| Crystal | System | Theory | Remark | Transition level above valence band (+8/+7) [eV] |
|---|---|---|---|---|
| baddeleyite-type hafnium oxide | pair made of a sulfur-on-oxygen substitution and a copper interstitial | PBE0 | the host may rearrange around S_O–Cu_i(+8); S_O–Cu_i(+8) may not be converged; S_O–Cu_i(+7) may not be converged; the host may rearrange around S_O–Cu_i(+7); a level of S_O–Cu_i may be missing | 0.91 |